crystal  symmetry  case  functional  remark  result
YCuO3  Pbcm  electrons  HSE06 + spin-orbit coupling  -  maximum PF/τ at 300 K 21 ×10¹⁰ W/(m K² s); maximum PF/τ at 600 K 48 ×10¹⁰ W/(m K² s); maximum PF/τ at 900 K 62 ×10¹⁰ W/(m K² s)
Sr<sub>3</sub>YRhO<sub>6</sub>  R-3c  n-type conduction  HSE06 + spin-orbit coupling  -  maximum PF/τ at 300 K 18 ×10¹⁰ W/(m K² s); maximum PF/τ at 600 K 24 ×10¹⁰ W/(m K² s); maximum PF/τ at 900 K 24 ×10¹⁰ W/(m K² s)
TlTbTe<sub>2</sub>  R-3m  mobile holes (h⁺)  r²SCAN + spin-orbit coupling  The undoped crystal's own electrons and holes change the coefficient by 10 μV/K or more up to 10¹⁸ per cm³ at 900 K, and the second set's often at heavier doping and lower temperature too. Those values hang on the gap, and on giving electrons and holes the same relaxation time. r2SCAN usually makes a gap too narrow. In the DFT code and without spin-orbit coupling, HSE06 gives these bands a gap of 0.94 eV  maximum PF/τ at 300 K 1.8 ×10¹⁰ W/(m K² s); maximum PF/τ at 600 K 4.8 ×10¹⁰ W/(m K² s); maximum PF/τ at 900 K 9.0 ×10¹⁰ W/(m K² s)
InOCl  Pmmn  n-type conduction  HSE06 + spin-orbit coupling  -  maximum PF/τ at 300 K 2.4 ×10¹⁰ W/(m K² s); maximum PF/τ at 600 K 6.7 ×10¹⁰ W/(m K² s); maximum PF/τ at 900 K 12 ×10¹⁰ W/(m K² s)
Bi<sub>2</sub>ZnTiO<sub>6</sub>  Cm  n-type conduction  HSE06 + spin-orbit coupling  -  maximum PF/τ at 600 K 10 ×10¹⁰ W/(m K² s); maximum PF/τ at 900 K 21 ×10¹⁰ W/(m K² s)
C<sub>4</sub>H<sub>14</sub>Li<sub>2</sub>O<sub>12</sub>P<sub>4</sub>  C2/c  mobile holes (h⁺)  r²SCAN + spin-orbit coupling  -  maximum PF/τ at 300 K 9.8 ×10¹⁰ W/(m K² s); maximum PF/τ at 600 K 13 ×10¹⁰ W/(m K² s); maximum PF/τ at 900 K 13 ×10¹⁰ W/(m K² s)
LiGe  I4<sub>1</sub>/a  n-type conduction  HSE06 + spin-orbit coupling  -  maximum PF/τ at 300 K 13 ×10¹⁰ W/(m K² s); maximum PF/τ at 600 K 32 ×10¹⁰ W/(m K² s); maximum PF/τ at 900 K 46 ×10¹⁰ W/(m K² s)
YSc<sub>2</sub>In<sub>3</sub>Se<sub>6</sub>  C2/m  mobile holes (h⁺)  r²SCAN + spin-orbit coupling  The undoped crystal's own electrons and holes change the coefficient by 10 μV/K or more up to 10¹⁸ per cm³ at 600 K and up to 10¹⁹ at 900 K, and the second set's often at heavier doping and lower temperature too. Those values hang on the gap, and on giving electrons and holes the same relaxation time. r2SCAN usually makes a gap too narrow  maximum PF/τ at 300 K 2.4 ×10¹⁰ W/(m K² s); maximum PF/τ at 600 K 6.4 ×10¹⁰ W/(m K² s); maximum PF/τ at 900 K 11 ×10¹⁰ W/(m K² s)
PrPt<sub>3</sub>B  P4mm  n-type conduction  r²SCAN + spin-orbit coupling  The undoped crystal's own electrons and holes change the coefficient by 10 μV/K or more up to 10²⁰ per cm³ at 300 K, up to 10²¹ at 600 K and up to 10²¹ at 900 K, and the second set's often at heavier doping and lower temperature too. Those values hang on the overlap, and on giving electrons and holes the same relaxation time. r2SCAN can close a real gap. In the DFT code and without spin-orbit coupling, HSE06 gives these bands no gap  maximum PF/τ at 300 K 0.29 ×10¹⁰ W/(m K² s); maximum PF/τ at 600 K 1.0 ×10¹⁰ W/(m K² s); maximum PF/τ at 900 K 1.7 ×10¹⁰ W/(m K² s)
Hg3CdS4  I-42m  holes  HSE06 + spin-orbit coupling  -  maximum PF/τ at 300 K 14 ×10¹⁰ W/(m K² s); maximum PF/τ at 600 K 38 ×10¹⁰ W/(m K² s); maximum PF/τ at 900 K 68 ×10¹⁰ W/(m K² s)
As2S3  C2/m  holes  HSE06 + spin-orbit coupling  -  maximum PF/τ at 300 K 20 ×10¹⁰ W/(m K² s); maximum PF/τ at 600 K 36 ×10¹⁰ W/(m K² s); maximum PF/τ at 900 K 46 ×10¹⁰ W/(m K² s)
diopside (CaMgSi2O6)  C2/c  holes  HSE06 + spin-orbit coupling  -  maximum PF/τ at 300 K 12 ×10¹⁰ W/(m K² s); maximum PF/τ at 600 K 19 ×10¹⁰ W/(m K² s); maximum PF/τ at 900 K 21 ×10¹⁰ W/(m K² s)